compound, symmetry, theory, binding energy of the first direct exciton [eV], EX (lowest bright state) [eV], real part of the complex refractive index at 589 nm with excitonic effects, experiment
monoclinic MgC2 (magnesium carbide), C2/m, G0W0+BSE, 0.743, 4.819, 2.148, -
orthorhombic HfO2 (hafnium oxide), Pbcn, HSE06+BSE, 0.635, 5.796, 2.103, "HfO2 (phase not stated): refractive index 2.08 (at 600 nm, 298 K)"